Computed values

Na5Sb5P6H2 (Cm), applied [100]–[010] shear of +3%; PBE; reciprocal of the direction-averaged inverse hole effective mass 0.726 m0; strain-induced change in total energy 0.742 meV/atom; tangential stress 0.333 GPa
ScCuS2 (P3m1), +1.6% uniaxial strain along [0001]; GLLB-SC; reciprocal of the direction-averaged inverse hole effective mass 0.524 m0
ordered ScGa0.5Al0.5O3 (P-6m2); r2SCAN; reciprocal of the direction-averaged inverse hole effective mass 1.193 m0
zinc-blende AlAs, +0.5% uniaxial strain parallel to [001]; r2SCAN; reciprocal of the direction-averaged inverse hole effective mass 0.267 m0; strain-induced change in total energy 0.141 meV/atom; uniaxial stress (tension positive) 0.413 GPa